DFT results

GaMgBaLiSiN4 in I41/a / r²SCAN+U, at the ground state's structure / predicted Ce³⁺ 5d level position below the host CBM 0.80 eV
LaBO3 in C2/c / PBEsol, at the ground state's structure / predicted Ce³⁺ 5d level position below the host CBM 0.59 eV
GaGd3O6 in Cmc21 / PBEsol, at the ground state's structure / predicted Ce³⁺ 5d level position below the host CBM -0.16 eV
Ba4Ta2O9 in P63/m / r²SCAN+U, at the ground state's structure / predicted Ce³⁺ 5d level position below the host CBM 0.85 eV
KBa2O(PO4) in I4/mcm / r²SCAN+U, at the ground state's structure / predicted Ce³⁺ 5d level position below the host CBM 0.99 eV